Calculated properties

| compound | space group | functional | monolayer E_vac − E_VBM [eV] | monolayer electron affinity χ [eV] | single-layer thickness (outermost atoms, center to center) [angstrom] | stacking period per layer in the parent crystal [angstrom] | shortest interlayer contact [angstrom] |
|---|---|---|---|---|---|---|---|
| monoclinic BiSe2 (bismuth diselenide) | C2/m | r2SCAN+rVV10 | 5.62 | 4.15 | 3.35 | 5.17 | 3.28 |